Simulation summary

Within r2SCAN meta-GGA, BiF2S2Sb [Cmc21, no. 36] is found to have a total magnetic moment of 0.00 μB per formula unit.

Fe2Co3Pt [Cmmm] was studied in revPBE (remark: another spin order may be lower), where its net moment equals 10.95 μB/formula unit.

Within SCAN, MgO is found to have a total spin moment per formula unit of 0.00 μB.

Sc3CN [P3m1] was studied in r2SCAN meta-GGA, where its net moment equals 0.00 μB/formula unit.

HoN3W [Pnma, no. 62] was studied in DFT (PBE) (remark: 4f moments left out), where its total magnetic moment per formula unit equals 0.00 μB.

Within r²SCAN+rVV10, Rb4S3Te3 [P1, no. 1] is found to have a magnetic moment of 0.00 μB per formula unit.

AsBa2FeO3Sc [P4/nmm, no. 129] was studied in r2SCAN meta-GGA, where its magnetic moment equals 0.00 μB per formula unit.

Within r2SCAN meta-GGA, Au2Cd3H3Ho3Rh [P-62m, no. 189] (remark: 4f moments left out) is found to have a net magnetic moment of 0.00 μB/formula unit.

Fe4Ni5 [I4/mmm, no. 139] was studied in HSE06 hybrid DFT (remark: doubtful: it relaxed to a cell whose proportions differ from the given one's by over 8%), where its net magnetic moment equals 17.27 μB per formula unit.

Within DFT-LDA, AuNi2Pt3 [P4/mmm, no. 123] is found to have a total spin moment per formula unit of 1.38 μB.

Within PBE+U, BiMn2O6Y [R3, no. 146] is found to have a total spin moment per formula unit of 8.0 μB.

double perovskite Ca2MnReO6 [P21/c] was studied in r2SCAN meta-GGA, where its net moment per formula unit equals 4.0 μB.

Within HSE06 hybrid DFT, AlBi2FeO6 [P4/mmm, no. 123] (remark: doubtful; another spin order may be lower) is found to have a net moment per formula unit of 1.0 μB.

Within r²SCAN+rVV10, CoK5O2Po [P4/mmm, no. 123] is found to have a net moment per formula unit of 0.00 μB.

Ni3TeO6-type FeMn2O6W was studied in r2SCAN meta-GGA, where its magnetic moment per formula unit equals 0.00 μB.

Within r2SCAN meta-GGA, Hg2O3Zn [Cmc21, no. 36] is found to have a net magnetic moment of 0.00 μB per formula unit.